DFT results

At the r²SCAN level, YCuAuIn in F-43m (remark: metallic, and in good metals electrons carry most of the heat) shows a ratio of bulk to shear moduli (K/G) of 3.53, a speed of sound (longitudinal) of 3.72 km s⁻¹, a shear wave velocity of 1.69 km s⁻¹, an average sound velocity of 1.90 km s⁻¹, a θ_Debye of 210 K and a minimal lattice thermal conductivity (k_min) of 0.54 W/(m·K).